Calculated properties

| Formula | Space group | Case | Functional | Remark | Result | experimental value |
|---|---|---|---|---|---|---|
| Sc2In3GaN6 | C2/m | (100) surface, 4.8 Å film | EV93 | doubtful | work function 3.39 eV | - |
| iron(110) bonded to lanthanum aluminate (10−14) (rhombohedral perovskite structure) | - | - | r²SCAN+rVV10 | this method failed a lab check: a work of adhesion's change between two substrates | work of separation 1.77 J/m²; work of adhesion (at most twice the metal's surface energy) 1.77 J/m²; contact angle 112 degrees | - |
| LiNiUSe3 | P2_1/m, monoclinic | - | r2SCAN meta-GGA | - | mean Bader basin volume (Li) 3.8 Å³; mean Bader basin volume (Ni) 12.3 Å³; mean Bader basin volume (U) 20.7 Å³; mean Bader basin volume (Se) 30.4 Å³ | - |
| BaAu2Br8 | I422 | - | r²SCAN+rVV10 | - | electron density of states mass 1.3 m_e; effective density of conduction states at 300 K 3.9e+19 per cm³; distance to the next conduction band 0.52 eV; hole mass 3.1 m_e; hole density of states mass 6.2 m_e; effective density of valence states at 300 K 3.9e+20 per cm³ | - |
| RbAuI2 | R-3m, rhombohedral | - | r²SCAN+rVV10 | - | distance to the next valence band 0.00 eV | - |
| Cs3RbNa2P2 | P3m1, trigonal | - | B3PW91 | - | calculated band gap 1.36 eV | - |
| LiBa3RuMoO9 | P-3m1 | - | r²SCAN+U+rVV10 | - | formation energy -2.50 eV per atom | - |
| spinel Co2GeO4 | - | - | r²SCAN+U | - | electron density of states mass 0.38 m_e; effective density of conduction states at 300 K 5.9e+18 per cm³; distance to the next conduction band of its spin 0.52 eV; hole mass 7.0 m_e; hole density of states mass 6.1 m_e; effective density of valence states at 300 K 3.8e+20 per cm³ | - |
| CsPbBiI6 | P312 | - | r²SCAN + spin-orbit coupling | - | valence spin splitting 100 meV; conduction spin splitting 53 meV; conduction spin splitting coefficient α 0.42 eV Å | - |
| Fe4Co8SiGe3 | Pm-3m, cubic | - | PET-OMat-S (machine-learned potential) | - | volume 11.6 Å³ per atom | - |
| Sr2PdZn4Ga3 | P-4m2 | - | r2SCAN meta-GGA | - | width of hyperbolic range 0.00 eV; mean interband ε2 from 800 to 2500 nm 38 | - |
| Ti5Sn2As2 | Cmce | - | r2SCAN meta-GGA | - | states at the Fermi level per eV per atom of its element (Ti 3d) 0.62; states at the Fermi level per eV per atom of its element (Sn 5s) 0.011; states at the Fermi level per eV per atom of its element (Sn 5p) 0.12; states at the Fermi level per eV per atom of its element (As 4s) 0.008; states at the Fermi level per eV per atom of its element (As 4p) 0.045 | - |
| GeSe3 | Pbcm | - | HSE06+D3 | - | calculated least direct gap 1.43 eV; calculated band gap with spin-orbit coupling 1.36 eV; density 4.82 g/cm³; energy above competing phases 101 meV/atom | Ge0.25Se0.75 (alloy, amorphous): density = 4.35 g/cm³; GeSe3 (amorphous): optical gap = 2.12 eV (film, evaporated, annealed at 250 C, Tauc plot) |
| C6H12O14P2Zn | P-1, triclinic | - | r²SCAN+rVV10 | - | mean Bader basin volume (Zn) 8.6 Å³; mean Bader basin volume (H) 2.8 Å³; mean Bader basin volume (C) 8.6 Å³; mean Bader basin volume (P) 2.9 Å³; mean Bader basin volume (O) 15.4 Å³ | - |
| C16H23N3O6 | P1, triclinic | - | r²SCAN+rVV10 | - | elastic constant (C11) 26.9 GPa; elastic constant (C12) 10.9 GPa; elastic constant (C13) 13.1 GPa; elastic constant (C22) 18.7 GPa; elastic constant (C23) 9.1 GPa; elastic constant (C33) 20.8 GPa | - |
| MnRu2In3 | P4/mmm, tetragonal | - | DFT-LDA | - | orbital moment of the most magnetic element 0.046 μB; Poisson's ratio (Hill average) 0.309; longitudinal speed of sound in a polycrystal 4.911 km/s; transverse speed of sound in a polycrystal 2.581 km/s; elastic Debye temperature 342.8 K | - |
| Ca3FeN3 | P6_3/m, hexagonal | at 300 K | r2SCAN meta-GGA | - | frequency below which heat is carried in 100 nm grains (50%) 99 cm-1; frequency below which heat is carried in 100 nm grains (90%) 211 cm-1 | - |
| Ba2MnScO6 | Fm-3m | - | r²SCAN+U | - | net magnetic moment 0.40 μB per atom | - |
| LiTl3Pa2Se6 | C2/m | - | r²SCAN+rVV10 | - | sizes of spin moments (with spin-orbit coupling, Pa) 0.84 μB | - |
| YAlSbAsO8 | I-4m2, tetragonal | on the lattice of YScSbAsO8 | r2SCAN meta-GGA | - | lowest optical phonon at the zone centre (negative if imaginary) -237.4 cm⁻¹; mean electronic relative permittivity 3.766; long-wavelength refractive index (mean over directions) 1.941; birefringence (extraordinary less ordinary index) 0.167 | - |
| amorphous Hf56Al24Y20 oxynitride with 17% N | - | - | r²SCAN+rVV10 | a learned potential made the glass; this method failed its lab check; its conductivities tend to be low | Allen-Feldman thermal conductivity (100 K) 0.381 W/(m K); Allen-Feldman thermal conductivity (150 K) 0.532 W/(m K); Allen-Feldman thermal conductivity (200 K) 0.648 W/(m K); Allen-Feldman thermal conductivity (250 K) 0.734 W/(m K); Allen-Feldman thermal conductivity (400 K) 0.876 W/(m K); Allen-Feldman thermal conductivity (500 K) 0.921 W/(m K) | - |
| C26H32N2O8 | P-1, triclinic | - | r²SCAN+rVV10 | - | volume 8.4 Å³ per atom | - |
| Zr3Ag | Pm-3m | - | r²SCAN+rVV10 | - | density 7.54 g/cm³; cohesive energy 5.21 eV/atom; states at Fermi level 1.534 per eV per atom | - |
| Nb4N5 contact on beryllium telluride (110) | - | - | r2SCAN meta-GGA | - | interface energy 1.13 J/m² | - |